* Ba3 Nb4 O12 (Im-3m, No. 229): r2SCAN meta-GGA cell volume 532.0 Å³, number of formula units Z 2
* Ti6SnPb (Amm2): r2SCAN meta-GGA cell volume 289.4 Å³, number of atoms in the cell 16, volume per atom 18.09 Å³
* Ge2 La1 Mn1 Pt1 (I-4m2, No. 119): DFT (PBEsol) volume of the unit cell (Z = 2) 186.7 Å³
* O4 Si1 V2 (Fddd, No. 70): r2SCAN meta-GGA unit cell volume (Z = 8) 598.1 Å³
* La1 Na1 O6 Sn2 (I-42m, No. 121): SevenNet-l3i5+D3(BJ) (machine-learned potential) volume of the unit cell (20 atoms) 261.3 Å³
* Al3 Co1 Ir2 (P4/mmm, No. 123): DFT (PBEsol) conventional cell volume 76.22 Å³, number of formula units Z 1
* Ga5 N4 Sb1 (R3m, No. 160): DFT (PBEsol) unit-cell volume (hexagonal axes, 30 atoms) 425.6 Å³
* Ba1 H3 In3 Sn3 Sr2 (R3, No. 146): HSE06 hybrid DFT volume of the conventional unit cell (hexagonal axes) 916.9 Å³, number of formula units Z 3, volume per atom 25.47 Å³
* hcp Zn (P63/mmc): PET-OMat-S (machine-learned potential) (remark: doubtful: it relaxed to a cell whose proportions differ from the given one's by over 8%) cell volume V 30.13 Å³, number of atoms in the cell 2, volume per atom 15.06 Å³
* Mo1 Se6 W1 (P2<sub>1</sub>, No. 4): DFT (PBEsol) volume of the conventional unit cell 395.7 Å³, number of formula units Z 2
* Cr1 Ni2 (Cmcm, No. 63): SevenNet-0 (machine-learned potential) unit-cell volume 131.7 Å³, number of formula units Z 4
* Sn3Si5 (Cm): DFT (PBEsol) conventional cell volume 399.1 Å³, number of formula units Z 2
* Co3 Nb4 Ni3 Ti2 (Pm, No. 6): HSE06 hybrid DFT unit cell volume 161.6 Å³, number of formula units Z 1
* orpiment (As<sub>2</sub>S<sub>3</sub>): revPBE (remark: it relaxed far from the starting structure) unit cell volume 819.8 Å³, number of atoms in the cell 20, volume per atom 40.99 Å³
* Hf2 O6 Ti1 (C2/c, No. 15): DFT (PBE) cell volume V (36 atoms) 400.7 Å³
* HgCd2S2Te (P3m1): HSE06 hybrid DFT cell volume 343.7 Å³, number of formula units Z 2
* Co5 Ni1 Ru1 (Cm, No. 8): PET-OMat-S (machine-learned potential) cell volume V 158.4 Å³, number of atoms in the cell 14, volume per atom 11.31 Å³
* Li2ICl (P4/mmm): PET-OMAD-S (machine-learned potential) cell volume V 86.09 Å³, number of formula units Z 1, volume per atom 21.52 Å³
* Al1 Ba2 Ga1 Sn2 Zn4 (Amm2, No. 38): BEEF-vdW volume of the conventional unit cell (20 atoms) 503.2 Å³
* Bi5 Ti1 Y3 (P6<sub>3</sub>/mcm, No. 193): r2SCAN meta-GGA cell volume V 494.3 Å³, number of formula units Z 2, volume per atom 27.46 Å³
* Ge2 Hf1 O8 Si1 (Cmmm, No. 65): DFT (PBEsol) cell volume V 234.7 Å³, number of formula units Z 2
* BeAg2GeO4 (I-4): SevenNet-0 (machine-learned potential) cell volume V (16 atoms) 195.3 Å³
* Cl4 F2 Tc1 Tl2 (C2/m, No. 12): r2SCAN+rVV10 cell volume V 405.2 Å³, number of formula units Z 2
* Ag1 As1 Au1 O4 P1 (Pm, No. 6): rev-vdW-DF2 cell volume 251.5 Å³, number of formula units Z 2
* H1 Na1 Se1 (R3m, No. 160): DFT (PBE) unit-cell volume (hexagonal axes, Z = 3) 180.6 Å³, volume per atom 20.07 Å³
* F6 Li2 Mo1 (P2<sub>1</sub>/c, No. 14): r2SCAN+U volume of the conventional unit cell 199.4 Å³, number of atoms in the cell 18, volume per atom 11.08 Å³
* K2SiP2 (Ibam): revTPSS volume of the unit cell (20 atoms) 549.2 Å³
* 2H epsilon-GaSe: r2SCAN+rVV10 volume of the conventional unit cell (Z = 4) 196.2 Å³
* Fe2 O3 Se1 Si1 (P2<sub>1</sub>/c, No. 14): r2SCAN+rVV10 conventional cell volume (56 atoms) 841.1 Å³, volume per atom 15.02 Å³
* Cs3 H1 I2 (P-3m1, No. 164): r2SCAN+rVV10 volume of the conventional unit cell 284.0 Å³, number of formula units Z 1
* beta-SiC: DFT (PBE) conventional cell volume 84.53 Å³, number of formula units Z 4
* Cl3 In1 (C2/m, No. 12): BEEF-vdW volume of the conventional unit cell 465.3 Å³, number of atoms in the cell 16, volume per atom 29.08 Å³